Simulation summary

[DFT (r2SCAN)] Ba2CaPt4Ga3 [P-4m2]: small-sphere absorption in water over the 400–700 nm range = 23 μm²/μm³, small-sphere absorption in water over the 700–1350 nm range = 8.2 μm²/μm³
[r2SCAN shifted to the HSE06 gap] Rb3NpO4(OH)2·H2O [P2_1/c]: refractive index n (λ → ∞) = 1.70, high-frequency dielectric constant = 2.90, real refractive index (589 nm) = 1.73, long-wavelength birefringence = 0.112, birefringence value (Δn) at λ = 589 nm = 0.119, Abbe coefficient = 35
[hybrid DFT (HSE06)] L12 Pt3Ni [Pm-3m], +4.5% shear strain between [110] and [001]: min. optical phonon freq. at Γ (imag. as negative) = 109.2 1/cm
[DFT (PBEsol)] Si5Ge6C [Pm], at 1.5 GPa: DOS near EF (about ±0.4 eV) = 0.085 states/eV per atom
[r2SCAN with HSE06 band edges] CsCdP3O9 [Pnma], Cs vacancy defect, in the growth that favours it most (remark: further charges may be stable): defect formation energy at mid-gap = -0.12 eV
[GFN1-xTB (tight binding)] ordered Sn0.25Si0.75 [Pmmn]: volume per atom = 24.2 Å³/atom
[r2SCAN+rVV10] Pd(100)/LaSeF(10-10) junction: shortest interfacial contact distance = 2.28 Å, interfacial dipole energy = 0.685 eV
[r2SCAN+U] AcCrMoO6 [P312]: size of the spin moment per chromium atom with spin-orbit interaction included = 2.40 μ_B, total ms (with SOC) = 3.00 μB per formula unit